Simulation summary

C15 Co2Ta [Fd-3m] by PBE+D3 => total spin moment per formula unit 0.60 μB
Ca4NiPt [C2/c] by r²SCAN => total spin moment per formula unit 0.14 μB
Ba2MnAlF9 [P21] by r²SCAN (remark: another spin order may be lower) => total spin moment per formula unit 5.00 μB
aluminum monoselenide [R-3m] by rev-vdW-DF2 => total spin moment per formula unit 0.00 μB
Ge2Mn2SSe2Te [Pm] by optB88-vdW (remark: not the ground state) => total spin moment per formula unit 9.85 μB
o-B6S by r2SCAN+rVV10 => total spin moment per formula unit 0.00 μB
Na2Li2AgCl5 [Immm] by r2SCAN+rVV10 => total spin moment per formula unit 0.00 μB
Hg2NpO4 [P-1] by r2SCAN+rVV10 => total spin moment per formula unit 0.00 μB
CaPb3Se4 [Cmmm] by HSEsol => total spin moment per formula unit 0.00 μB
Al2FeGe [P2/m] by r²SCAN => total spin moment per formula unit 0.00 μB
FSi6Sr10 [I-42m] by r²SCAN => total spin moment per formula unit 0.74 μB
Fe2OS [R-3m] by PBE (remark: not the ground state) => total spin moment per formula unit 6.47 μB
BrCl5Cs2 [P21/m] by r2SCAN+rVV10 => total spin moment per formula unit 0.00 μB
CrF6Na [R-3] by r2SCAN+U (remark: the magnetic order is undecided) => total spin moment per formula unit 1.00 μB
Co7Ni5 [Pmm2] by HISS (remark: doubtful: the cell isn't fully relaxed) => total spin moment per formula unit 18.59 μB
CdFe3Ir [C2/m] by r²SCAN (remark: the magnetic order is undecided) => total spin moment per formula unit 9.47 μB
LiO3Re [R3c] by r²SCAN => total spin moment per formula unit 0.00 μB
disilicon tritelluride [C2] by r²SCAN => total spin moment per formula unit 0.00 μB
chromium trifluoride [R-3c] by r2SCAN+U+rVV10 => total spin moment per formula unit 0.00 μB
Ba2TeSe3 [C2] by r2SCAN+rVV10 => total spin moment per formula unit 0.00 μB
CdMg2Te5Zn2 [I-4m2] by HSEsol => total spin moment per formula unit 0.00 μB
CaO4V2 [Fd-3m] by r²SCAN (remark: another spin order may be lower) => total spin moment per formula unit 4.00 μB
AlCoCu6 [P4/mmm] by SOGGA => total spin moment per formula unit 0.00 μB
Ca2NbO7Sb [Ima2] by r²SCAN => total spin moment per formula unit 0.00 μB
beryllium telluride [P42/mnm] by HSE06 => total spin moment per formula unit 0.00 μB
Al2CuNaTe4 [I-4] by r2SCAN+rVV10 => total spin moment per formula unit 0.00 μB
AuRh2Ti3 [P4/mmm] by PBEsol+SOC => total spin moment per formula unit 0.81 μB
Na2CuSb [Cmcm] by HSEsol => total spin moment per formula unit 0.00 μB
EuInZn3 [I4mm] by PBEsol (remark: another spin order may be lower) => total spin moment per formula unit 6.98 μB
Cu3Ni2Y [Imm2] by PBEsol => total spin moment per formula unit 0.00 μB
Sc8InGa2 [Immm] by r²SCAN => total spin moment per formula unit 0.00 μB
Bi16Ge16TcTe47 [P1] by r2SCAN+rVV10 (remark: the magnetic order is undecided) => total spin moment per formula unit 3.00 μB